Computed values

At the SevenNet-0 (machine-learned potential) level, hexagonal molybdenum monophosphide [#187] shows a unit-cell volume (Z = 1) of 29.20 Å³. At the PBEsol level, tetragonal CsRbPb2I6 [#123] shows a unit cell volume (10 atoms) of 489.9 Å³. At the r2SCAN level, trigonal BaCu2S2 [#164] shows a unit cell volume (Z = 1) of 100.3 Å³. At the PET-OMat-S (machine-learned potential) level, rhombohedral Al7P2As3N2 [#160] shows a cell volume (hexagonal axes) of 789.6 Å³ and a number of atoms in the cell of 42. At the PET-OMAD-S (machine-learned potential) level, rhombohedral In6PAs4Sb [#146] shows a cell volume (hexagonal axes) of 1033 Å³ and a number of atoms in the cell of 36. According to PBE, monoclinic MgSnPb3Se3Te2 [#8] has a volume of the conventional unit cell of 606.4 Å³ and a number of formula units Z of 2. At the MACE-MPA-0 (machine-learned potential) level, monoclinic Ge7Si [#8] shows a unit cell volume of 369.5 Å³ and a number of formula units Z of 2. At the PBEsol level, tetragonal Ti4MoNi [#123] shows a volume of the unit cell of 89.41 Å³, a number of atoms in the cell of 6 and a volume per atom of 14.90 Å³. At the r2SCAN level, tetragonal Th2In [#140] shows a unit cell volume of 370.0 Å³, a number of formula units Z of 4 and a volume per atom of 30.83 Å³. At the SevenNet-0 (machine-learned potential) level, monoclinic K2AuCuSe2 [#12] shows a conventional cell volume of 392.4 Å³, a number of atoms in the cell of 12 and a volume per atom of 32.70 Å³. According to r2SCAN, cubic Mg2GeSe4 [#227] has a unit cell volume of 1291 Å³ and a number of atoms in the cell of 56. At the PET-OMat-S (machine-learned potential) level, HfPtSi2 [Pmn21] shows a unit-cell volume of 125.3 Å³ and a number of formula units Z of 2. According to PBE, orthorhombic In2GaNAs2 [#44] has a cell volume of 268.4 Å³ and a number of formula units Z of 2. According to PBE+U, orthorhombic Na2Li3MnO4 [#41] has a conventional cell volume of 476.8 Å³ and a number of atoms in the cell of 40. At the SevenNet-0 (machine-learned potential) level, RbV2O5 [Pmmn] shows a cell volume V (16 atoms) of 267.7 Å³. According to r2SCAN, monoclinic Ca2AgZnN [#11] has a conventional cell volume (10 atoms) of 197.5 Å³ and a volume per atom of 19.75 Å³.